First-principles data

ScFe₁₂ (I4/mmm) / r²SCAN / dNN(Fe–Fe): 2.38 Å / nearest-neighbour Sc–Fe distance: 2.98 Å
Ga₂O₃ (gallia) (R-3) / HSE / theoretical smallest direct band-gap energy Eg,dir: 4.85 eV / theoretical band gap including spin-orbit coupling: 4.61 eV; vs experiment: Ga2O3 (β, C2/m): smallest direct gap = 4.9 eV (ARPES); Ga2O3 (β, monoclinic): band gap = 4.6 eV (direct, approximate)
Hg₈Cd₃WTe₈S₄ (Cm) / r²SCAN / largest atom-resolved magnetic moment: 0.34 μB / saturation magnetic polarisation Js: 0.00 T / absolute spin polarisation at the Fermi level: 0.00 % / energetic preference for ferromagnetism over the lowest-lying alternative ordering: -4 meV per magnetic atom
V₃Rh₃Co₂ (Immm) / r²SCAN / theoretical bandgap energy: 0.00 eV
H₄NiO₂F₂ (C2/m) / PBEsol+DMFT / long-time d-shell moment in the paramagnet (maximum over sites): 1.911 μB / instantaneous d-shell moment (maximum over sites): 1.933 μB
WIrCu (P4/nmm) / DFT-LDA / average volume per atom: 13.5 Å³ per atom
Cu₂CdGeTe₃S (Cm) / r²SCAN+SOC (remark: The undoped crystal's own electrons and holes change the coefficient by 10 μV/K or more up to 10¹⁸ per cm³ at 300 K, up to 10¹⁹ at 600 K and up to 10²⁰ at 900 K, and the second set's often at heavier doping and lower temperature too. Those values, of which some even have their sign reversed, hang on the gap, and on giving electrons and holes the same relaxation time. r2SCAN usually makes a gap too narrow. HSE06 gives these bands a gap of 0.66 eV) / Seebeck coeff. (intrinsic, 3rd most conductive direction, 300 K): -199 uV/K / Seebeck coeff. (intrinsic, 3rd most conductive direction, 600 K): -149 uV/K / Seebeck coeff. (intrinsic, 3rd most conductive direction, 900 K): -112 uV/K
La₂Ru₃Si₅ (Ibam) / r²SCAN / La-5d N(EF) per eV per La atom: 0.25 / La-4f N(EF) per eV per La atom: 0.043 / Ru-4d N(EF) per eV per Ru atom: 0.36 / Si-3p N(EF) per eV per Si atom: 0.15
Cu4Zn8In (I4/mmm) / r²SCAN / plasma frequency ωp: 6.09 eV / r.m.s. Fermi speed: 8.50 ×10⁵ m/s / interconnect figure of merit ρλ: 12.5 ×10⁻¹⁶ Ω m² / smallest intraband plasma frequency: 6.04 eV / Drude plasma energy (maximum over directions): 6.18 eV / product of resistivity and electron mean free path along the most favourable axis: 11.3 ×10⁻¹⁶ Ω m²
MgPd4Sn (C2/m) / r²SCAN / nearest-neighbour Mg–Pd distance: 2.74 Å / nearest-neighbour Pd–Sn distance: 2.76 Å
CaNiSi₂ (P6₃/mmc) / r²SCAN / interband contribution to ε2 at 0.5 eV: 15 / interband contribution to ε2 at 0.75 eV: 6.1 / interband contribution to ε2 at 1 eV: 6.7 / interband contribution to ε2 at 1.25 eV: 9.9 / interband contribution to ε2 at 1.5 eV: 13 / interband contribution to ε2 at 2 eV: 15
Mg₂ZnSeS₂ (Cmc2₁), point defect Vac_Mg / r²SCAN with HSE06 band edges / ZPL (e⁻ capture at q = -1): 1.83 eV / relaxation energy E_rel (electron capture, initial charge -1): 0.51 eV / average phonon energy for electron capture in charge state -1: 28 meV / S (Huang–Rhys, lower bound) for e⁻ capture at q = -1: 18.4 / classical electron capture barrier ΔEb (initial charge -1): 0.85 eV / luminescence peak if a centre of charge -1 captures an electron radiatively: 1.32 eV
CaPdBN (P4/nmm), electrons as charge carriers / HSE06+SOC / largest ratio of power factor to scattering time at 300 K with a thermopower of at least 100 μV/K in magnitude: 16 ×10¹⁰ W/(m K² s) / largest ratio of power factor to scattering time at 600 K with a thermopower of at least 100 μV/K in magnitude: 62 ×10¹⁰ W/(m K² s)
AgScSnS₃ (Cmcm) / r²SCAN / convex hull distance ΔE_hull: 39 meV per atom / cohesive energy of the solid: 4.25 eV atom⁻¹ / ρ_calc: 4.52 g/cm³ / SOC-corrected formation energy: -1.080 eV atom⁻¹
Au9InSn2 (P-1) / r²SCAN / zz component of the In electric-field-gradient tensor in its principal axis system: 12.6 ×10²¹ V/m² / asymmetry parameter η of the In EFG tensor: 0.18 / magnitude of e²qQ/h at the In site: 235 MHz / highest nuclear quadrupole resonance frequency of indium: 39.0 MHz / asymmetry parameter η of the Sn EFG tensor: 1
Cs₃LiSr₆Si₁₆(001) slab (I-42d) / r²SCAN (remark: may be polar) / surface energy γ: 0.41 J/m2